Calculated properties

With PBEsol, we obtain for CoFeMoSi (space group #216) an enthalpy of formation of -0.2 eV/atom. Calculations on SnAu₆Pd₂ (space group #136) with r2SCAN yield a Drude plasma frequency of 5.35 eV, a Fermi-surface rms average of v_F of 7.43 ×10⁵ m/s, a ρλ of 14.0 ×10⁻¹⁶ Ω m², a lowest plasma frequency ω_p of 4.76 eV, a highest plasma frequency ω_p in any direction of 6.37 eV and a ρ_0λ along the best axis of 10.9 ×10⁻¹⁶ Ω m². With r2SCAN+rVV10, we obtain for Ga₂Mg₂SeS₄ (space group #164) a CBM effective mass of 0.23 m_e. Calculations on struvite-type TlMgAsO₄·6H₂O with r2SCAN+rVV10 yield a theoretical density of 3.30 g cm⁻³. Calculations on IrCo₃Te₈ (space group #12) with HSE06 yield a bandgap calculated with spin–orbit coupling (SOC) of 0.00 eV. With r2SCAN, we obtain for AlCuPtZr (space group #216) (remark: metallic, and in good metals electrons carry most of the heat) a B/G of 5.54, a P-wave velocity V_P of 4.59 km/s, a speed of sound (transverse waves) of 1.75 km/s, an average sound speed v_avg of 1.99 km/s, a Θ_D of 235 K and a minimum lattice contribution to the thermal conductivity of 0.71 W/(m·K). With r2SCAN+U+rVV10, we obtain for NiICl (space group C2/m) a modulus of the Ni atomic spin moment with SO coupling of 1.58 μ_B and a modulus of the I atomic spin moment with SO coupling of 0.16 μ_B. With r2SCAN+rVV10, we obtain for In2GeSe5 (space group Pnma) a theoretical density of 5.03 g cm⁻³, an energy relative to the most stable decomposition products of 124 meV atom⁻¹ and a cohesion energy of 3.27 eV/atom.